Simulation summary

CdCu2SiTe2S2 (space group No. 5) / DFT-HSE06 / optical permittivity ε_opt 7.65 / index of refraction 2.77 / birefringence magnitude 0.095 / below-gap reflectance 0.220 / electronic polarizability 30.6 Å³ per formula unit
CaNi2P2O8 (space group No. 15) / DFT-HSE06 / optical permittivity ε_opt 2.94 / index of refraction 1.72 / birefringence magnitude 0.023 / below-gap reflectance 0.069 / electronic polarizability 14.4 Å³ per formula unit
CdAlCl4 (space group P-1) / r2SCAN and r2SCAN+rVV10 / optical permittivity ε_opt 3.03 / ionic contribution to the dielectric constant 2.50 / index of refraction 1.74 / birefringence magnitude 0.048 / below-gap reflectance 0.073 / electronic polarizability 15.4 Å³ per formula unit
Cu2Y2O2SeS (space group No. 99) / DFT-r2SCAN / optical permittivity ε_opt 6.73 / ionic contribution to the dielectric constant 13.3 / index of refraction 2.59 / birefringence magnitude 0.217 / below-gap reflectance 0.197 / electronic polarizability 19.8 Å³ per formula unit
defect chalcopyrite HgAl2Se4 (space group I-4) / DFT-r2SCAN / optical permittivity ε_opt 6.36 / ionic contribution to the dielectric constant 4.60 / index of refraction 2.52 / birefringence magnitude 0.092 / below-gap reflectance 0.187 / electronic polarizability 28.0 Å³ per formula unit
ZnMn2O4 (space group I41/amd) / DFT-HSE06 / optical permittivity ε_opt 4.52 / index of refraction 2.13 / birefringence magnitude 0.254 / below-gap reflectance 0.130 / electronic polarizability 9.77 Å³ per formula unit; vs measured: refractive index 2.14 (hetaerolite, at 589 nm, along c)
TmO2H2Cl (space group No. 11) / DFT-HSE06 / optical permittivity ε_opt 3.22 / index of refraction 1.80 / birefringence magnitude 0.068 / below-gap reflectance 0.081 / electronic polarizability 6.84 Å³ per formula unit
Mg3MoO6 (space group R3) / DFT-r2SCAN / optical permittivity ε_opt 4.25 / minimum optical phonon frequency at q = 0 203 cm⁻¹ / ω_max(Γ) with LO–TO splitting 811 cm⁻¹
W3MoTe4Se4 (space group P3m1) / DFT-HSE06 / optical permittivity ε_opt 13.2 / index of refraction 3.63 / birefringence magnitude 1.383 / below-gap reflectance 0.322 / electronic polarizability 52.9 Å³ per formula unit
Sr2BaSb2 (space group No. 164) / DFT-HSE06 / optical permittivity ε_opt 6.87 / index of refraction 2.62 / birefringence magnitude 0.070 / below-gap reflectance 0.200 / electronic polarizability 33.2 Å³ per formula unit
Gd2WO6 (space group P212121) / r2SCAN and HSE06 / optical permittivity ε_opt 4.17 / ionic contribution to the dielectric constant 14.8 / index of refraction 2.04 / birefringence magnitude 0.029 / below-gap reflectance 0.117 / electronic polarizability 14.8 Å³ per formula unit
CrZr6I12 (space group R-3) / DFT-HSE06 / optical permittivity ε_opt 6.09 / index of refraction 2.47 / birefringence magnitude 0.092 / below-gap reflectance 0.179 / electronic polarizability 97.0 Å³ per formula unit
VSnSrF6 (space group No. 163) / r2SCAN+U and HSE06 (remark: has imaginary modes) / optical permittivity ε_opt 2.63 / index of refraction 1.62 / birefringence magnitude 0.023 / below-gap reflectance 0.056 / electronic polarizability 12.1 Å³ per formula unit / maximum polar LO phonon wavenumber 465 cm⁻¹
NaGeSbO5 (space group No. 15) / DFT-HSE06 / optical permittivity ε_opt 3.17 / index of refraction 1.78 / birefringence magnitude 0.050 / below-gap reflectance 0.079 / electronic polarizability 9.89 Å³ per formula unit
Ba2Sr2Bi2Se (space group I4/mmm) / DFT-HSE06 / optical permittivity ε_opt 9.16 / index of refraction 3.03 / birefringence magnitude 0.136 / below-gap reflectance 0.253 / electronic polarizability 51.0 Å³ per formula unit
TaGaPtO6 (space group No. 102) / DFT-HSE06 / optical permittivity ε_opt 5.42 / index of refraction 2.33 / birefringence magnitude 0.176 / below-gap reflectance 0.159 / electronic polarizability 13.9 Å³ per formula unit
Bi2AgF8 (space group No. 12) / r2SCAN and HSE06 / optical permittivity ε_opt 3.58 / ionic contribution to the dielectric constant 34.8 / index of refraction 1.89 / birefringence magnitude 0.465 / below-gap reflectance 0.095 / electronic polarizability 16.3 Å³ per formula unit
La6ZnGe2S14 (space group P3) / DFT-HSE06 / optical permittivity ε_opt 6.17 / index of refraction 2.48 / birefringence magnitude 0.009 / below-gap reflectance 0.181 / electronic polarizability 82.2 Å³ per formula unit
Na2ZrSe3 (space group C2/m) / DFT-HSE06 / optical permittivity ε_opt 6.21 / index of refraction 2.49 / birefringence magnitude 0.389 / below-gap reflectance 0.183 / electronic polarizability 21.8 Å³ per formula unit
BaMg2Sb2 (space group P-3m1) / DFT-HSE06 / optical permittivity ε_opt 8.77 / index of refraction 2.96 / birefringence magnitude 0.009 / below-gap reflectance 0.245 / electronic polarizability 27.7 Å³ per formula unit
Pd3MnO8 (space group No. 166) / r2SCAN and HSE06 / optical permittivity ε_opt 6.99 / ionic contribution to the dielectric constant 4.90 / index of refraction 2.64 / birefringence magnitude 0.208 / below-gap reflectance 0.203 / electronic polarizability 23.8 Å³ per formula unit
chalcopyrite AlCuTe2 / DFT-r2SCAN / optical permittivity ε_opt 8.57 / minimum optical phonon frequency at q = 0 61 cm⁻¹ / ω_max(Γ) with LO–TO splitting 330 cm⁻¹
Al4GaCuSe8 (space group No. 111) / DFT-HSE06 / optical permittivity ε_opt 5.95 / index of refraction 2.44 / birefringence magnitude 0.041 / below-gap reflectance 0.175 / electronic polarizability 49.6 Å³ per formula unit
MoGaO4 (space group No. 109) / DFT-HSE06 / optical permittivity ε_opt 5.30 / index of refraction 2.30 / birefringence magnitude 0.071 / below-gap reflectance 0.156 / electronic polarizability 8.96 Å³ per formula unit
BaCuTiS3 (space group Cmcm) / DFT-HSE06 / optical permittivity ε_opt 7.00 / index of refraction 2.65 / birefringence magnitude 0.393 / below-gap reflectance 0.204 / electronic polarizability 19.6 Å³ per formula unit
AlPS4 (space group No. 23) / DFT-HSE06 / optical permittivity ε_opt 3.89 / index of refraction 1.97 / birefringence magnitude 0.308 / below-gap reflectance 0.107 / electronic polarizability 17.2 Å³ per formula unit
FeK2F5 (space group No. 62) / r2SCAN+U and HSE06 / optical permittivity ε_opt 2.15 / ionic contribution to the dielectric constant 5.59 / index of refraction 1.47 / birefringence magnitude 0.013 / below-gap reflectance 0.036 / electronic polarizability 7.90 Å³ per formula unit
melilite-type MnBa2Ge2O7 / r2SCAN+U and HSE06 / optical permittivity ε_opt 3.00 / ionic contribution to the dielectric constant 6.08 / index of refraction 1.73 / birefringence magnitude 0.001 / below-gap reflectance 0.072 / electronic polarizability 19.2 Å³ per formula unit
ZnSr2F6 (space group No. 64) / DFT-r2SCAN (remark: has imaginary modes) / optical permittivity ε_opt 2.31 / index of refraction 1.52 / birefringence magnitude 0.023 / below-gap reflectance 0.042 / electronic polarizability 9.11 Å³ per formula unit / maximum polar LO phonon wavenumber 536 cm⁻¹
Zr2Sr3O7 (space group No. 139) / DFT-r2SCAN (remark: has imaginary modes) / optical permittivity ε_opt 3.99 / index of refraction 2.00 / birefringence magnitude 0.014 / below-gap reflectance 0.111 / electronic polarizability 21.4 Å³ per formula unit / maximum polar LO phonon wavenumber 745 cm⁻¹
SrZn(OH)4·H2O (space group No. 2) / DFT-HSE06 / optical permittivity ε_opt 2.43 / index of refraction 1.56 / birefringence magnitude 0.021 / below-gap reflectance 0.048 / electronic polarizability 10.0 Å³ per formula unit
Mn3TiO8 (space group Pm) / HSE06, on the structure from r2SCAN+U / optical permittivity ε_opt 6.61